DFT results

formula & space group & case & theory & remark & result \\
\hline
trigonal La2Pd3PtSn2 & P3m1 & - & r²SCAN & - & density of states at the Fermi level 0.60 per eV per atom \\
O-Si-N glass (36.4 at.% Si and 18.2 at.% N, balance O) & - & O-on-N antisite defect (O_N) & HSE06 & this method failed its lab check in oxides; a learned potential made the glass; HSE06 spreads holes too much in silica & σ of ε(+1/0) − E_VBM over sites 0.42 eV; σ of ε(0/-1) − E_VBM over sites 0.64 eV \\
MgIrCuSn & F-43m & - & r²SCAN & - & cell volume per atom 15.8 A^3/atom \\
Ti6Bi2As & P-62m & - & r²SCAN & - & compression modulus 114 GPa \\
TiO2(001) (brookite type)/Ir(001) interface & - & - & r2SCAN+rVV10 & this method failed a lab check: a work of adhesion's change between two substrates & reversible work per unit area to separate the interface into two free surfaces 1.57 J/m²; min(W_sep, 2γ_metal) 1.57 J/m²; wetting angle θ 124 ° \\
trigonal HgMo2Te4 & P-3m1 & - & r2SCAN+rVV10 & - & density ρ 8.01 g/cm^3; E_compound − E_competing phases 21 meV atom⁻¹; atomisation energy per atom 3.46 eV per atom \\
Cu2CdGeSeS3 & Cm & - & r²SCAN & without LO-TO splitting & highest phonon wavenumber at q = 0 (without LO–TO splitting) 364 cm⁻¹ \\
monoclinic VPd2Pt3 & P2_1/m & - & r²SCAN & - & magnitude of the spin contribution to the vanadium magnetic moment in the presence of SOC 1.32 μ_B \\